Calculated properties

Compound & Space group & System & Theory & Remark & Result \\
\hline
Mg2GeSe4 & Pnma, No. 62 & Ge_Se, 8d (0.17, 0.52, 0.25), at the defect's most favourable chemical potentials & r2SCAN with HSE06 band edges & - & formation energy in the -2 charge state with the Fermi level at the valence band maximum 6.83 eV \\
Ca3Al2Si3O12 & Ia-3d, No. 230 & Li_Ca, in the growth regime where the defect forms most readily & r2SCAN with HSE06 band edges & further charges may be stable & formation energy in the 0 charge state with the Fermi level at the valence band maximum 1.70 eV; formation energy in the -1 charge state with the Fermi level at the valence band maximum 3.46 eV \\
MgZnTe2 & P-4m2 & Li on Zn's site, in the growth that favours it most & r2SCAN+rVV10 with HSE06 band edges & further charges may be stable & formation energy in the 0 charge state with the Fermi level at the valence band maximum 1.04 eV; formation energy in the -1 charge state with the Fermi level at the valence band maximum 1.29 eV \\
moissanite-6H (SiC) & - & Ti_Si, Wyckoff position 2b at (1/3, 2/3, 0.83), growth conditions that minimize the defect formation energy & r2SCAN with HSE06 band edges & - & formation energy in the 0 charge state with the Fermi level at the valence band maximum 2.26 eV; formation energy in the -1 charge state with the Fermi level at the valence band maximum 5.45 eV; formation energy in the -2 charge state with the Fermi level at the valence band maximum 9.02 eV \\